spinel CdCr2O4 [Fd-3m]
functional: the calculation of magnetocrystalline anisotropy (cubic symmetry alone, to second order)
self-consistent r2SCAN magnetocrystalline anisotropy constant K: 0.00 MJ/m³
magnetocrystalline anisotropy energy (MAE) per magnetic atom from self-consistent r²SCAN calculations: 0.000 meV
μ0H_a (r2SCAN, self-consistent): 0.0 T
(BH)max upper limit (r2SCAN, self-consistent): 0 kJ/m³
magnetic hardness parameter κ (self-consistent r2SCAN): 0.00